Simulation summary

| compound | symmetry | system | method | theoretical band gap [eV] | experimental value |
|---|---|---|---|---|---|
| SrAg2GaGe | I4mm, No. 107 | (100) facet, t_film = 6.7 Å | DFT-HSE06 | 0.00 | - |
| KU(BO3)2 | R-3, No. 148 | - | DFT-HSE06 | 3.85 | - |
| AgAuO2 | C2/m, No. 12 | - | DFT-HSE06 | 1.13 | - |
| TlSe-type TlInTe2 | - | - | rVV10 | 0.32 | band gap 0.86 eV (indirect) |